Computed values

Formula; Symmetry; Functional; Result
Sc4Pt3Ga; R-3m; r2SCAN; "unit cell volume (hexagonal axes, 24 atoms) 432.2 Å³; volume per atom 18.01 Å³"
InAlO3; P63/mmc; r2SCAN+rVV10; cell volume (Z = 2) 107.9 Å³
Sc2WB6; Pbam; r2SCAN; volume of the conventional unit cell (Z = 4) 352.1 Å³
C12H36Cl12O6S6Tc3; P-1; r2SCAN+rVV10; cell volume V (75 atoms) 987.8 Å³
Sr3CdSb2O9; P-3m1; r2SCAN; unit cell volume (Z = 1) 206.4 Å³
Hg3RuF6; P-31m; r2SCAN; "unit cell volume 164.2 Å³; number of atoms in the cell 10"
In2GaNSb2; I-4m2; PBEsol; unit cell volume (12 atoms) 302.9 Å³
Y5Ir4Ni; P4/mmm; r2SCAN+rVV10; unit cell volume (10 atoms) 195.5 Å³